DFT results

Calculations on Mg1 Pd1 Y1 (space group P-62m) with r²SCAN yield a unit-cell volume of 194.9 Å³, a number of formula units Z of 3 and a volume per atom of 21.66 Å³.
With HSE06, we obtain for Hf2CSb (space group P63/mmc) a unit-cell volume (8 atoms) of 138.2 Å³ and a volume per atom of 17.28 Å³.
With r²SCAN, we obtain for EuNb8O14 (space group Pbam) a unit-cell volume of 564.4 Å³ and a number of atoms in the cell of 46.
Calculations on Ga2 Mg1 N4 Si1 (space group I-42m) with LDA yield a unit-cell volume of 173.0 Å³, a number of formula units Z of 2 and a volume per atom of 10.81 Å³.
Calculations on Sr2SBr2 (space group P-3m1) with r2SCAN+rVV10 yield a unit-cell volume (Z = 1) of 161.6 Å³.
Calculations on O6 Pt1 Si2 (space group C2/m) with r2SCAN+rVV10 yield a unit-cell volume (Z = 4) of 442.8 Å³.
With PET-OMat-S (machine-learned potential), we obtain for As1 Pd1 Sb1 (space group Pmn2<sub>1</sub>) (remark: doubtful: it relaxed to a cell whose proportions differ from the given one's by over 8%) a unit-cell volume of 131.0 Å³, a number of atoms in the cell of 6 and a volume per atom of 21.83 Å³.
With rigid-ion Morse (force field), we obtain for Ba2 Ca1 O4 Sr1 (space group P2/m) a unit-cell volume (8 atoms) of 142.2 Å³ and a volume per atom of 17.77 Å³.
With PBEsol, we obtain for Eu1 Ge1 Li2 S4 (space group I-42m) a unit-cell volume of 314.5 Å³, a number of formula units Z of 2 and a volume per atom of 19.66 Å³.
Calculations on LaZrAs (space group I4/mmm) with r2SCAN+rVV10 yield a unit-cell volume of 296.3 Å³, a number of formula units Z of 4 and a volume per atom of 24.69 Å³.
Calculations on Ge3 Rh2 Y3 (space group Cmcm) with r²SCAN yield a unit-cell volume (32 atoms) of 640.6 Å³.
Calculations on Nb1 S6 Si1 Sn2 (space group P1) with r2SCAN+rVV10 yield a unit-cell volume (Z = 4) of 905.2 Å³ and a volume per atom of 22.63 Å³.
With PET-OMat-S (machine-learned potential), we obtain for InHgBi2As2 (space group Pm) a unit-cell volume (6 atoms) of 171.4 Å³.
With LDA, we obtain for Pb4 S3 (space group R-3m) a unit-cell volume (hexagonal axes) of 527.4 Å³ and a number of atoms in the cell of 21.
Calculations on Pd1 S1 Se1 (space group Pca2<sub>1</sub>) with PBEsol yield a unit-cell volume of 237.1 Å³ and a number of formula units Z of 4.
With r2SCAN+D4, we obtain for Ca3 N2 (space group C2/m) a unit-cell volume (Z = 6) of 509.3 Å³.